First-principles data

Ni3AlO6 (space group P-3m1, No. 164) / r²SCAN+U / log moment slope with log volume 1.06 / hydrostatic bulk modulus 163 GPa
Fe2NbSi (space group Fm-3m, No. 225) / r2SCAN / log moment slope with log volume 2.87 / hydrostatic bulk modulus 197 GPa
Cu3CrTe2S2 (space group Cmm2) / r2SCAN / log moment slope with log volume -0.20 / hydrostatic bulk modulus 37.5 GPa
NbCoNiRu (space group Pmmm) / r2SCAN / log moment slope with log volume 1.68 / hydrostatic bulk modulus 222 GPa